First-principles data

r2SCAN+U gives MnGeO4 in No. 109 an absolute value of eQV_zz/h at the germanium nucleus of 13.8 MHz and a highest zero-field quadrupole resonance frequency of the Ge nuclei of 2.25 MHz.

When NiO (Fm-3m) is measured, the bulk modulus is 205 GPa. r2SCAN meta-GGA predicts that NiO (nickel oxide) in No. 194 has a bulk elastic modulus of 217 GPa.

MEAM (force field) predicts that Cu3Au-type Ni3Mn ((001) in-plane biaxial strain of +0.8%) has an energy difference ΔE with respect to the unstrained lattice of 0.918 meV atom⁻¹ and an average of the two in-plane principal stresses (tension taken as positive) of 1.611 GPa.

HSE06 hybrid DFT gives ZnCuY2P2O2 in No. 115 (using the Y2CuZnAs2O2 cell parameters) (remark: without LO-TO splitting) a highest Γ-point phonon frequency of 527 1/cm.